formula, symmetry, case, theory, remark, electron effective mass [m₀]
Cs3Rb3TeSe5, #157, periodic 1/1 multilayer, DFT-LDA, -, 0.18
Rb2NaWF6, #225, -, r2SCAN+U, -, 0.51
SrHfP2O8, #147, -, HISS+SOC, -, 0.70
TlV(SO4)2, #148, -, r2SCAN+U, -, 10.00
C10H10Cl2O3, #4, -, r2SCAN+rVV10, -, 3.60
C12H18O7, #2, -, r2SCAN+rVV10, -, 6.00
MgCd3Hf4N8, #5, constrained to the MgZn3Hf4N8 lattice, GGA-PBEsol, -, 0.47
Mg2TeO5, #15, -, r²SCAN, -, 0.48
PbEuI4, P2/m, -, r2SCAN+rVV10, -, 0.60
Zr3Pd4Bi4, I-42m, -, r²SCAN, -, 0.30
ZnMnCr2F8, #12, -, r2SCAN+U, -, 0.59
K4GdNp3O12, #229, -, r²SCAN, -, 5.50
NiZrF6, #148, -, GGA-PBEsol, doubtful, 1.66
UO3, P6/mmm, -, GGA-PBEsol, doubtful, 1.76
ZrGeO4, #65, -, AM05, -, 0.38
Ga2TeSeS, #9, -, r2SCAN+rVV10, -, 0.34